DFT results

r2SCAN run on Tl2Ca2O5 (Cmcm), no spin finished: formation energy per atom = -1.87 eV atom⁻¹
HSE06 run on TlWF6 (R-3m) finished: formation energy per atom = -2.54 eV atom⁻¹
r2SCAN run on zirconium monohydride (P4₂/m) finished: formation energy per atom = -0.42 eV atom⁻¹
r2SCAN+U run on FeCrO2(OH)2 (Cc) finished: formation energy per atom = -1.70 eV atom⁻¹
r2SCAN+rVV10 run on LiF·2H₂O (P4₁2₁2) finished: formation energy per atom = -1.56 eV atom⁻¹
r2SCAN+U run on CrSbF₈ (C2/c) finished: formation energy per atom = -2.64 eV atom⁻¹
r2SCAN run on YRu4P12 (Im-3) finished: formation energy per atom = -0.72 eV atom⁻¹
HSE06+D3 run on GaSeBr (R3m) finished: formation energy per atom = -0.81 eV atom⁻¹
r2SCAN run on Sc₅B₆ (R-3m) finished: formation energy per atom = -0.72 eV atom⁻¹
r2SCAN run on Na₂LiVO₄ (Fdd2) finished: formation energy per atom = -2.26 eV atom⁻¹
PBE run on Ta₃OsCu₂Si₃ (Amm2) finished: formation energy per atom = -0.35 eV atom⁻¹
r2SCAN run on V₂MoRe (Fm-3m) finished: formation energy per atom = -0.33 eV atom⁻¹
r2SCAN run on Cs4NiFe3O8 (P-4) finished: formation energy per atom = -1.65 eV atom⁻¹
r2SCAN run on YbBeO2 (I-42d) finished: formation energy per atom = -2.83 eV atom⁻¹
HSE06 run on Li₂HfN₂ (P-3m1) finished: formation energy per atom = -1.25 eV atom⁻¹
r2SCAN+rVV10 run on Cs₂PtBi₂ (Cmcm) finished: formation energy per atom = -0.48 eV atom⁻¹
LDA run on niobium monotelluride (Fm-3m) finished: formation energy per atom = 0.34 eV atom⁻¹
r2SCAN+rVV10 run on lanthanum ditelluride (P2₁/c) finished: formation energy per atom = -1.64 eV atom⁻¹
r2SCAN run on Cs₃AuSn₄ (Imm2) finished: formation energy per atom = -0.40 eV atom⁻¹
PET-OMAD-S (machine-learned potential) run on YMg₂B₆ (R-3m) finished: formation energy per atom = -0.27 eV atom⁻¹
r2SCAN+rVV10 run on dolomite-type SrSn(BO₃)₂ finished: formation energy per atom = -2.67 eV atom⁻¹
r2SCAN run on MgRh₂Al (Fm-3m) finished: formation energy per atom = -0.89 eV atom⁻¹
r2SCAN+U+rVV10 run on CsCrCl₂F (Cc) finished: formation energy per atom = -2.16 eV atom⁻¹
r2SCAN run on L21 Au₂TiIn finished: formation energy per atom = -0.34 eV atom⁻¹
r2SCAN run on MgPd2Zn (I4/mmm) finished: formation energy per atom = -0.67 eV atom⁻¹
r2SCAN run on Sr₂(C₂HO₄)₂(C₂O₄)·2H₂O (P2₁/c) finished: formation energy per atom = -1.53 eV atom⁻¹
r2SCAN run on Li₂Tl (Cmcm) finished: formation energy per atom = -0.28 eV atom⁻¹
r2SCAN+rVV10 run on LiZn2GaO4 (I-4) finished: formation energy per atom = -1.94 eV atom⁻¹
r2SCAN run on Ba₃Sr₂Ge₃ (Fmm2) finished: formation energy per atom = -0.65 eV atom⁻¹
r2SCAN+rVV10 run on WXe₂Cl₆ (Fm-3m) finished: formation energy per atom = -0.88 eV atom⁻¹
PBE run on Th2AsI2 (R-3m) finished: formation energy per atom = -1.25 eV atom⁻¹
r2SCAN run on niobium monoboride (Fm-3m) finished: formation energy per atom = -0.69 eV atom⁻¹